{"compound": "Al3 Rh1 Sn2 Y3", "space_group": "P6̄2m, No. 189", "method": "PBEsol+DMFT", "Sommerfeld coefficient γ [mJ/(mol K²)]": 5.931}